Calculated properties

r²SCAN gives Ba4RhO (space group Cmcm) an unscreened free-electron (Drude) plasma energy of 1.85 eV, a lowest principal unscreened plasma frequency of 0.89 eV, a lowest plasmon energy of 7.78 eV, a percentage of solar radiation absorbed by an opaque slab of 58 %, a light transmittance τv of a 10 nm layer of 42 % and a hyperbolic spectral bandwidth Δ(ħω) of 0.00 eV.

HSE06 gives Tl3PS3 (space group R3m) a computed min. direct gap of 1.771 eV.

r²SCAN predicts that FeNi4 (space group Immm) (+3% biaxial strain in the (100) plane) has a minimum optical phonon frequency ω_min at the Γ point (imaginary modes negative) of 114.9 1/cm.

r2SCAN, against HSE06's band edges gives the Be_i defect in Zn2TiO4 (space group P4_322) a distance of the deepest charge transition level from the closer band edge of 0.76 eV.

r²SCAN predicts that Sr2InGaS5 (space group Cmc2_1) (temperature: 300 K) has a 100 × F_cubic/F_harmonic at classical thermal displacements of 19, a % of heat-carrying phonon scattering from 4ph processes of 20 and a Wigner coherence term as a percentage of total κL of 17.

BEEF-vdW gives the (100) surface of MgZn2S2Se (space group Imm2) (9.7 Å film) (remark: doubtful: it includes the strain energy of another functional's geometry) a surface energy σ of 0.46 J m-2.

r2SCAN+rVV10 gives Ru2Te3Se (space group Pm) an avg. Im ε_inter for λ from 800 to 2500 nm of 17.

r²SCAN predicts that NbBe12 (space group I4/mmm) has a G of 149 GPa, a Young's modulus (Y) of 328 GPa, a negative ratio of transverse to axial strain of 0.10, a volumetric mass density of 2.97 g/cm³, a K of 137 GPa and a Ranganathan–Ostoja-Starzewski anisotropy index of 0.22. As measured, NbBe12 (I4/mmm) has a shear modulus of 85.8 GPa (D2b, highly anisotropic compound), a Young's modulus of 220 GPa (D2b, highly anisotropic compound), a Poisson's ratio of 0.291 (D2b, highly anisotropic compound), a density of 2.9 g/cm³ (tetragonal) and a bulk modulus of 177 GPa (D2b).

r²SCAN predicts that Gd3BiO3 (space group C2/m) has a % change in a per 1% change in cell volume of 0.39, a percent change in lattice parameter b per 1% change in volume of 0.19 and a percent c-axis strain at 1% volumetric strain of 0.41.

r2SCAN0 predicts that ordered In0.5Al0.5As0.5Sb0.5 (space group Pmm2) has a computed bandgap energy of 1.65 eV.

r2SCAN+rVV10 with HSE06 band edges gives interstitial S in Ag3VSe3S (space group R3m) an unpaired electron number in the q = 0 state of 0.00 and an unpaired electron number in the q = -1 state of 1.

r²SCAN predicts that Cs3PaF8 (space group I4/mmm) has a ΔE to next CB of 0.00 eV, a mh of 36 m_e, a DOS effective mass m*_DOS (holes) of 28 m_e, a 300 K effective density of valence-band states NV of 3.8e+21 per cm³ and a VB1–VB2 splitting of 0.00 eV.